Formula & Space group & Method & Result \\
\hline
Sc2AsS & P63/mmc & r²SCAN & mean Bader charge (Sc) 1.65 e; mean Bader charge (As) -1.81 e; mean Bader charge (S) -1.49 e \\
Al1 Fr1 O8 S2 & P-3 & r²SCAN & mean Bader charge (Fr) 0.95 e; mean Bader charge (Al) 2.64 e; mean Bader charge (S) 4.14 e; mean Bader charge (O) -1.48 e \\
Ba3 Te4 Y1 & P2/c & r²SCAN+rVV10 & mean Bader charge (Ba) 1.33 e; mean Bader charge (Y) 1.82 e; mean Bader charge (Te) -1.45 e \\
As3 Ba2 Pd4 Sb1 & P-4m2 & r²SCAN & mean Bader charge (Ba) 1.30 e; mean Bader charge (Pd) -0.39 e; mean Bader charge (Sb) 0.12 e; mean Bader charge (As) -0.39 e \\